Computed values

formula & symmetry & system & theory & remark & result \\
\hline
Ni7Ga & Fm-3m & - & r²SCAN & - & states at the Fermi level per eV per atom of its element (Ni 3d) 1.08; states at the Fermi level per eV per atom of its element (Ga 4s) 0.12; states at the Fermi level per eV per atom of its element (Ga 4p) 0.16 \\
ScWN3 & R3c & tungsten self-interstitial (W(i)), in equilibrium with the phases into which the crystal would decompose & r2SCAN with HSE06 band edges & further charges may be stable & formation energy with Fermi level at valence band top (charge 0) 4.37 eV \\
TeSe3O & P1 & - & r2SCAN + spin-orbit coupling & The undoped crystal's own electrons and holes change the coefficient by 10 μV/K or more up to 10¹⁸ per cm³ at 900 K, and the second set's often at heavier doping and lower temperature too. Those values hang on the gap, and on giving electrons and holes the same relaxation time. r2SCAN usually makes a gap too narrow. HSE06 gives these bands a gap of 1.70 eV & undoped Seebeck coefficient with scattering by density of states (600 K) 748 μV/K; undoped Seebeck coefficient with scattering by density of states (900 K) 500 μV/K \\
LaZn2PN4 & I-42m & holes & HSE06 + spin-orbit coupling & - & Seebeck coefficient at 600 K (doping 1e+18 per cm³) 696 μV/K; Seebeck coefficient at 600 K (doping 1e+19 per cm³) 499 μV/K; Seebeck coefficient at 600 K (doping 1e+20 per cm³) 312 μV/K; Seebeck coefficient at 600 K (doping 1e+21 per cm³) 168 μV/K \\
Y5Sn3Se & P6_3/mcm & - & r²SCAN & metallic, and in good metals electrons carry most of the heat & bulk over shear modulus 1.42; longitudinal sound speed 4.75 km/s; transverse sound speed 2.87 km/s; mean sound speed 3.17 km/s; Debye temperature 315 K; minimum lattice thermal conductivity 0.65 W/(m K) \\
V12GaSi3 & Pmmm & - & r²SCAN & - & mean Bader charge (V) 0.47 e; mean Bader charge (Ga) -1.21 e; mean Bader charge (Si) -1.48 e \\
Au5Bi2Sb4 & P-3m1 & - & r2SCAN+D4 & with most of the surface rearranged & mean surface energy of the equilibrium shape 0.52 J/m²; share of the equilibrium shape on its main form of face 32 %; flatness of the equilibrium shape 1.22; elongation of the equilibrium shape 1; sphericity of the equilibrium shape 0.93; formation energy of a 5 nm particle 0.113 eV per atom \\
Cs2Ce2PaS6 & C2/m & - & r2SCAN+rVV10 & - & formation energy -2.07 eV per atom \\
Zr2TiPdN & P4/mmm & - & r²SCAN & - & nearest neighbours (Ti–N) 2.02 Å; nearest neighbours (Zr–N) 2.24 Å; nearest neighbours (Zr–Pd) 3.01 Å \\
BaSrZrTiN4 & P4mm & - & r²SCAN & - & formation energy -1.54 eV per atom \\
Pt2RhTe6 & P-31m & - & r2SCAN+rVV10 & - & reflectance (450 nm) 60 %; reflectance (550 nm) 60 %; reflectance (633 nm) 59 %; reflectance (650 nm) 59 % \\
GdWO4Br & P-1 & - & r²SCAN & - & mean on site force constant (Gd) 176 N/m; mean on site force constant (W) 1037 N/m; mean on site force constant (O) 273 N/m; mean on site force constant (Br) 57 N/m \\
orthorhombic Ru2Si(001)/rhombohedral YOF(0001) interface & - & - & r2SCAN+rVV10 & this method failed a lab check: work of separation & work of separation 0.470 J/m² \\
PtTe & R-3m & - & r2SCAN+rVV10 & - & interband ε2 (0.5 eV) 29; interband ε2 (0.75 eV) 21; interband ε2 (1 eV) 21; interband ε2 (1.25 eV) 23; interband ε2 (1.5 eV) 21; interband ε2 (2 eV) 25 \\
ZnWO4 & P2/c & hydrogen interstitial (H(i)) & DD-RSH-CAM & further charges may be stable & transition level above valence band (+1/0) 4.52 eV; transition level below conduction band (+1/0) 0.96 eV \\
Ga3AlP4 & P-43m & - & r²SCAN & - & largest longitudinal e 0.12 C/m²; largest longitudinal d 0.8 pC/N; largest shear d 1.5 pC/N; size of hydrostatic d 0.0 pC/N; largest longitudinal g 8.7 mV m/N; largest thickness coupling k2 0.1 % \\